First-principles data

interface of In<sub>0.1875</sub>Al<sub>0.125</sub>Ga<sub>0.6875</sub>P with GaAsP (75% P) on a (001) GaAs substrate by HSE06 with spin–orbit coupling → conduction band offset E<sub>c</sub>(GaAs<sub>0.25</sub>P<sub>0.75</sub>) − E<sub>c</sub>(In<sub>0.1875</sub>Al<sub>0.125</sub>Ga<sub>0.6875</sub>P) -0.0169 eV, valence band offset E<sub>v</sub>(In<sub>0.1875</sub>Al<sub>0.125</sub>Ga<sub>0.6875</sub>P) − E<sub>v</sub>(GaAs<sub>0.25</sub>P<sub>0.75</sub>) -0.223 eV, theoretical E<sub>g</sub>(In<sub>0.1875</sub>Al<sub>0.125</sub>Ga<sub>0.6875</sub>P) 1.89 eV, theoretical E<sub>g</sub>(GaAs<sub>0.25</sub>P<sub>0.75</sub>) 1.65 eV
monoclinic Pd1 Rh2 Sn4 (No. 12) by DFT (r2SCAN) → energy width ΔE of the hyperbolic window 0.00 eV, mean imaginary part of the interband dielectric function from 800 to 2500 nm 34
CrCu3Se4 (P-43m) by HISS → largest on-site spin moment 2.736 μ_B
Zr<sub>2</sub>SnC MAX phase by DFT-PBEsol → lattice constant a 3.335 Å, length of lattice vector c 14.605 Å [expt.: a = 3.36, c = 14.6 Å]
monoclinic Cs3 La2 Pa1 S6 (No. 12) by r2SCAN+rVV10 → shortest Pa–S bond length 2.78 Å, shortest La–S bond length 2.92 Å, shortest Cs–S bond length 3.46 Å
trigonal B1 Ga4 In1 P6 (No. 156) by GFN1-xTB (tight binding) → elastic stiffness coefficient c<sub>44</sub> 34.03 GPa, Poisson's ratio (Voigt–Reuss–Hill average) 0.304, estimated Vickers hardness (empirical correlation) 5.388 GPa, polycrystalline longitudinal sound velocity 5.733 km/s, S-wave velocity of the polycrystalline material 3.043 km/s, Debye temperature derived from elastic moduli 365.8 K
YMn2GaC (Cmcm) by DFT (r2SCAN) → largest magnetic moment from the spin density integrated over an atomic sphere 2.55 μ_B, energy of the most stable non-altermagnetic spin configuration with respect to the most stable altermagnetic one -127 meV per magnetic atom
HfTe<sub>2</sub>–1L SnSe<sub>2</sub> interface by r2SCAN+rVV10 → work of separation without relaxation 0.233 J/m2, interlayer distance 3.567 Å, work function Φ of the contact 4.877 eV, ΔE<sub>vac</sub> on adding the sheet 0.386 eV
Cr(110) bonded to ZrO2-terminated cubic perovskite-structured BaZrO<sub>3</sub>(001) by r2SCAN+rVV10 → interfacial distance 1.63 Å
orthorhombic In1 La1 N4 Sc2 (No. 47) by DFT-PBEsol → lowest Γ-point phonon frequency excluding acoustic modes (imaginary reported as negative) -261.8 cm-1
amorphous Sb43Ge22Te35 by r2SCAN+rVV10 (remark: a learned potential made the glass) → constant-volume specific heat (harmonic approximation, 500 K) 0.218 J g⁻¹ K⁻¹, constant-volume specific heat (harmonic approximation, 600 K) 0.219 J g⁻¹ K⁻¹
tetragonal As2 La1 Pd2 (No. 139), (101)-oriented surface, outermost layer As, subsurface Pd by DFT (r2SCAN) → isotropic part of the surface stress tensor (positive for tension) 1.0 N/m
hexagonal ZnIn<sub>2</sub>S<sub>4</sub> (No. 164), n-type conduction by r2SCAN with spin–orbit coupling (remark: The undoped crystal's own electrons and holes change the coefficient by 10 μV/K or more up to 10¹⁸ per cm³ at 600 K and up to 10¹⁹ at 900 K, and the second set's often at heavier doping and lower temperature too. Those values hang on the gap, and on giving electrons and holes the same relaxation time. r2SCAN usually makes a gap too narrow. HSE06 gives these bands a gap of 1.00 eV) → 900 K Seebeck coefficient when doped to 1e+18 carriers per cubic centimeter -236 μV/K, 900 K Seebeck coefficient when doped to 1e+19 carriers per cubic centimeter -231 μV/K, 900 K Seebeck coefficient when doped to 1e+20 carriers per cubic centimeter -87 μV/K
tetragonal Ag6 Ge1 O8 S1 (No. 141) by HSE06 with spin–orbit coupling → intrinsic S<sub>aa</sub>(600 K) -199 μV/K, intrinsic S<sub>aa</sub>(900 K) -190 μV/K, Seebeck tensor component S<sub>cc</sub> at 600 K without doping -505 μV/K, Seebeck tensor component S<sub>cc</sub> at 900 K without doping -396 μV/K
HfAu (P4/nmm), (100) surface, ending in half a plane of HfAu over HfAu by DFT (r2SCAN) → surface energy γ 2.09 J/m2
monoclinic Na2 O6 Sn1 Te1 (No. 14), evaluated at temperature T = 300 K by DFT (r2SCAN) → κ<sub>L</sub>,a 6.3 W m⁻¹ K⁻¹, lattice thermal conductivity along the b axis 6.1 W m⁻¹ K⁻¹, lattice thermal conductivity along the c axis 6.6 W m⁻¹ K⁻¹
trigonal Bi4 In1 Se7 (No. 164) by r2SCAN+rVV10 → lightness (L*) 74, a* coordinate in CIELAB color space 0.00, CIELAB b* -8, CIELAB chroma C* 8
tetragonal Ag1 K5 O2 Te1 (No. 123) by r2SCAN+rVV10 → theoretical smallest same-k valence-to-conduction gap with SOC 1.73 eV
triclinic Se2 Te1 (No. 1) by r2SCAN and r2SCAN+rVV10 → static dielectric constant ε<sub>0</sub> 20.6
KSbO2 (C2/c), at 300 K by DFT (r2SCAN) → lattice thermal conductivity along the a axis within a single 100 nm grain 1.5 W m⁻¹ K⁻¹, κ<sub>L</sub> ∥ b (within one 100 nm grain) 0.63 W m⁻¹ K⁻¹, intragranular κ<sub>lat</sub> along the c axis (grain size 100 nm) 2.7 W m⁻¹ K⁻¹
monoclinic Ag2 Au6 Bi1 Sb1 (No. 5) by hybrid DFT (HSE06) → theoretical band-gap energy 0.00 eV
tetragonal Ag4 Br5 Na1 (No. 139), under biaxial strain of +1.6% in the (001) plane, other dimensions fixed by GFN1-xTB (tight binding) → lowest Γ-point phonon frequency excluding acoustic modes (imaginary reported as negative) 15.48 cm-1
cubic Cu1 Te8 Zr4 (No. 216) by r2SCAN+rVV10 → wavelength of the reflectance dip 470 nm, dip reflectivity R<sub>dip</sub> 24 %
tetragonal Cu1 Mn2 Rh9 (No. 123) by DFT (r2SCAN) → N(E<sub>F</sub>) 1.20 per eV per atom
rhombohedral Cu6 Ga1 Pd12 (No. 148), (0001)-oriented surface by DFT (r2SCAN) (remark: on (0001), O next to Cu and Pd, H to Pd) → energy of dissociatively adsorbed H<sub>2</sub>O with adjacent fragments, using the r²SCAN functional -0.40 eV
CeAcUS6 (P-31c) by r2SCAN+rVV10 → energy above the convex hull 145 meV/atom, cohesion energy 5.53 eV/atom, theoretical density 5.15 g/cm3, energy of formation including the spin-orbit interaction -1.911 eV/atom
trigonal Ba1 Bi1 O6 Sb1 (No. 163), V<sub>Sb</sub> defect by DD-RSH-CAM → transition level (3+/1+) above E<sub>v</sub> 2.89 eV, transition level (3+/1+) below E<sub>c</sub> 2.06 eV, donor level (1+/0) above E<sub>v</sub> 3.24 eV, donor level (1+/0) below E<sub>c</sub> 1.71 eV
monoclinic O6 Ti2 W1 (No. 12) by r2SCAN+U and HSE06 → frequency of the strongest IR mode 195 cm-1, intensity of the strongest IR band 5246 km/mol, total infrared intensity 16432 km/mol, highest polar longitudinal optical phonon frequency 709 cm-1
tetragonal Ba4 Cu2 Nd2 O9 (No. 118) by r2SCAN+U → number of 2p electrons per oxygen atom in filled states 5.2, oxygen 2p band centre (filled states only, valence band top at zero) -1.73 eV
orthorhombic Ba1 O4 Si1 Sr1 (No. 19) by DFT (r2SCAN) → B/G 1.76, speed of sound (longitudinal) 5.49 km/s, sound velocity v<sub>T</sub> (shear mode) 3.12 km/s, mean acoustic wave velocity 3.47 km/s, Debye temp. 421 K, minimum lattice contribution to the thermal conductivity 1.1 W m⁻¹ K⁻¹
orthorhombic Gd2 In1 Ni2 (No. 65), (041)-oriented surface by DFT (r2SCAN) → surface energy γ 1.16 J/m2
Ir2RhCo2 (Cmcm) by hybrid DFT (HSE06) (remark: doubtful: the cell isn't fully relaxed) → net spin moment 1.03 μB/atom